Sr2TiSnO6 in I4/m | MACE-MPA-0 (machine-learned potential) | unit-cell volume 258.4 Å³ | number of atoms in the cell 20
Zn5Se3Te2 in Imm2, No. 44 | SevenNet-0+D3(BJ) (machine-learned potential) | cell volume 497.0 Å³ | number of formula units Z 2
ZnSe in P3m1, No. 156 | r2SCAN+SOC | cell volume 454.8 Å³ | number of atoms in the cell 20
Cd5HgS6 in Cm, No. 8 | Stillinger-Weber (force field) | unit cell volume 597.2 Å³ | number of formula units Z 2
K2HfHF5 in Amm2, No. 38 | SevenNet-l3i5 (machine-learned potential) | unit cell volume (Z = 2) 257.3 Å³
Zr3Cu4Si6 in I4/mmm, No. 139 | r²SCAN | cell volume V 388.7 Å³ | number of formula units Z 2
ordered VI0.5Br2.5 in Cm, No. 8 | r2SCAN+U | conventional cell volume 494.9 Å³ | number of atoms in the cell 16
Sr4ZnIn in P4/mmm, No. 123 | r2SCAN+SOC | cell volume V (Z = 1) 234.4 Å³
BaNd2CoO5 in Immm, No. 71 | HSE | volume of the unit cell (18 atoms) 268.6 Å³
NiW in P4/mmm, No. 123 | GGA-PBEsol | cell volume (2 atoms) 25.90 Å³
LaCuZn2Ge in Fmm2, No. 42 | r²SCAN | cell volume (Z = 4) 375.2 Å³ | volume per atom 18.76 Å³
CsGaS2-mC16 in C2/c | r2SCAN+rVV10 | cell volume 482.6 Å³ | number of atoms in the cell 16
ThNiAs2 in P4/nmm, No. 129 | r²SCAN | cell volume 156.2 Å³ | number of formula units Z 2
Rb2V3O8 in P4bm | r2SCAN+U | cell volume V 452.9 Å³ | number of formula units Z 2
Tl4Pb3Se3S2 in R-3m, No. 166 | r2SCAN+rVV10 | unit cell volume (hexagonal axes) 1069 Å³ | number of atoms in the cell 36
Zr8Ni in I4/mmm | HSE | volume of the unit cell 384.8 Å³ | number of atoms in the cell 18 | volume per atom 21.38 Å³
Ti2TeSe6 in C2/m, No. 12 | r2SCAN+rVV10 | volume of the unit cell (Z = 2) 444.1 Å³ | volume per atom 24.67 Å³
Er3Au3Sb4 in I-43d, No. 220 | r²SCAN | unit cell volume (Z = 4) 949.6 Å³
β-Bi2Ti4O11 | PET-OMat-S (machine-learned potential) | unit cell volume 428.0 Å³ | number of formula units Z 2
La2RhPt3Ge4 in P-4m2 | PET-OMAD-S (machine-learned potential) | cell volume V 187.9 Å³ | number of atoms in the cell 10
Au5Li4 in I4/mmm, No. 139 | GAM | unit cell volume 328.6 Å³ | number of atoms in the cell 18 | volume per atom 18.25 Å³
CuReO4Cl in Pmmn, No. 59 | r²SCAN | conventional cell volume 228.8 Å³ | number of atoms in the cell 14
YScCTe in P-6m2, No. 187 | GGA-PBEsol | cell volume (8 atoms) 156.7 Å³
Sr8AuN4 in R-3m, No. 166 | r²SCAN | unit cell volume (hexagonal axes) 1117 Å³ | number of formula units Z 3